Mg5Pd4Ga in P4/mmm / r2SCAN / shear modulus 28.2 GPa / Young's modulus 76.5 GPa / Poisson ratio 0.36 / density 6.33 g/cm³ / hydrostatic bulk modulus 90.0 GPa / universal anisotropy index 8.8
MnRh2Ti in P4/mmm / r2SCAN / shear modulus 83.2 GPa / Young's modulus 218 GPa / Poisson ratio 0.31 / density 8.85 g/cm³ / hydrostatic bulk modulus 189 GPa / universal anisotropy index 0.15
FeGe2 (iron digermanide) in P42/mnm / r2SCAN / shear modulus 66.9 GPa / Young's modulus 164 GPa / Poisson ratio 0.22 / density 6.71 g/cm³ / hydrostatic bulk modulus 98.5 GPa / universal anisotropy index 3.8 [experimental value: FeGe2 (tetragonal, I4/mcm): density = 7.7 g/cm³]
Ag2InMg8 in Imm2 / r2SCAN / shear modulus 21.6 GPa / Young's modulus 56.6 GPa / Poisson ratio 0.31 / density 3.76 g/cm³ / hydrostatic bulk modulus 48.7 GPa / universal anisotropy index 0.62